Task: estimate the r2SCAN+rVV10 result for C16H32N8O4PtS4 (space group No. 2).
Answer: m_e* 14.00 m0

Task: estimate the r2SCAN+U result for CrNbF6 (space group I4/mmm).
Answer: m_e* 49.00 m0

Task: estimate the r2SCAN+rVV10 result for AgTe3I (space group No. 53).
Answer: m_e* 0.55 m0

Q: What does r2SCAN+rVV10 give for C14H11F2N3S (space group No. 2)?
A: The m_e* is 7.20 m0.